DFT results

According to r2SCAN, RbSm2CuS4 in Cmcm (at 600 K) has a frequency below which heat is carried (50%) of 41 cm-1 and a frequency below which heat is carried (90%) of 92 cm-1.
At the r2SCAN+rVV10 level, hexagonal BaBr2 in P-62m (at 300 K) shows a frequency below which heat is carried (50%) of 34 cm-1 and a frequency below which heat is carried (90%) of 110 cm-1.
At the r2SCAN+rVV10 level, Ca2ZnSb2 in Ibam (at 300 K) shows a frequency below which heat is carried (50%) of 30 cm-1 and a frequency below which heat is carried (90%) of 89 cm-1.
At the r2SCAN level, Ba2Nb5O9 in P4/mmm (at 600 K) shows a frequency below which heat is carried (50%) of 105 cm-1 and a frequency below which heat is carried (90%) of 376 cm-1.
At the r2SCAN+U level, NiU2O6 in P321 (at 600 K) shows a frequency below which heat is carried (50%) of 45 cm-1 and a frequency below which heat is carried (90%) of 116 cm-1.
According to r2SCAN, RhTaO4 in I41md (at 600 K) has a frequency below which heat is carried (50%) of 69 cm-1 and a frequency below which heat is carried (90%) of 224 cm-1.
According to r2SCAN, Ba4InSbO8 in Cmmm (at 600 K) has a frequency below which heat is carried (50%) of 52 cm-1 and a frequency below which heat is carried (90%) of 247 cm-1.
At the r2SCAN+U level, MnSc2VO6 in P1 (at 300 K) shows a frequency below which heat is carried (50%) of 72 cm-1 and a frequency below which heat is carried (90%) of 182 cm-1.
According to r2SCAN, zircon-type scandium arsenate (at 600 K) has a frequency below which heat is carried (50%) of 100 cm-1 and a frequency below which heat is carried (90%) of 288 cm-1.
According to r2SCAN, Nb3B4 in Immm (at 300 K) has a frequency below which heat is carried (50%) of 160 cm-1 and a frequency below which heat is carried (90%) of 215 cm-1.
At the r2SCAN level, SrAs2O6 in P-31m (at 300 K) shows a frequency below which heat is carried (50%) of 94 cm-1 and a frequency below which heat is carried (90%) of 344 cm-1.
At the r2SCAN+rVV10 level, Pa2N3Cl in C2/m (at 300 K) shows a frequency below which heat is carried (50%) of 47 cm-1 and a frequency below which heat is carried (90%) of 187 cm-1.
At the r2SCAN level, Ca2Pt3O8 in C2/m (at 300 K) shows a frequency below which heat is carried (50%) of 60 cm-1 and a frequency below which heat is carried (90%) of 156 cm-1.
At the r2SCAN level, Y2Si2O7 in P21/m (at 600 K) shows a frequency below which heat is carried (50%) of 68 cm-1 and a frequency below which heat is carried (90%) of 195 cm-1.
At the r2SCAN+rVV10 level, InPSeS3 in P1 (at 600 K) shows a frequency below which heat is carried (50%) of 34 cm-1 and a frequency below which heat is carried (90%) of 57 cm-1.
According to r2SCAN, ZnIn2GeN4 in I-42m (at 600 K) has a frequency below which heat is carried (50%) of 70 cm-1 and a frequency below which heat is carried (90%) of 136 cm-1.
At the r2SCAN+U level, BiNi2FeO6 in R3 (at 600 K) shows a frequency below which heat is carried (50%) of 59 cm-1 and a frequency below which heat is carried (90%) of 159 cm-1.
According to r2SCAN+rVV10, Mg2Ga2Te2S3 in P-3m1 (at 300 K) has a frequency below which heat is carried (50%) of 57 cm-1 and a frequency below which heat is carried (90%) of 108 cm-1.
At the r2SCAN level, ordered Mg0.5Zn0.5O in P3m1 (at 300 K) shows a frequency below which heat is carried (50%) of 107 cm-1 and a frequency below which heat is carried (90%) of 252 cm-1.
At the r2SCAN level, fluorite-type PtAl2 in Fm-3m (at 300 K) shows a frequency below which heat is carried (50%) of 78 cm-1 and a frequency below which heat is carried (90%) of 255 cm-1.
At the r2SCAN+rVV10 level, GeO (germanium(II) oxide) in Pmn21 (at 600 K) shows a frequency below which heat is carried (50%) of 58 cm-1 and a frequency below which heat is carried (90%) of 187 cm-1.
According to r2SCAN+U, CdV2(P2O7)2 in P-1 (at 600 K) has a frequency below which heat is carried (50%) of 121 cm-1 and a frequency below which heat is carried (90%) of 576 cm-1.
According to r2SCAN, K3Sc3SnS8 in R-3m (at 600 K) has a frequency below which heat is carried (50%) of 49 cm-1 and a frequency below which heat is carried (90%) of 207 cm-1.
At the r2SCAN level, Dy2W3O12 (dysprosium tungstate) in C2/c (at 300 K) shows a frequency below which heat is carried (50%) of 47 cm-1 and a frequency below which heat is carried (90%) of 257 cm-1.